CsNiS3C3N3 (P2_1/c) by DFT (r2SCAN) → 44 component of the elastic stiffness tensor in Voigt notation 6.1 GPa, 55 component of the elastic stiffness tensor in Voigt notation 3.1 GPa, 66 component of the elastic stiffness tensor in Voigt notation 7.8 GPa, 15 component of the elastic stiffness tensor in Voigt notation 0.6 GPa, 25 component of the elastic stiffness tensor in Voigt notation 0.3 GPa, 35 component of the elastic stiffness tensor in Voigt notation 1.8 GPa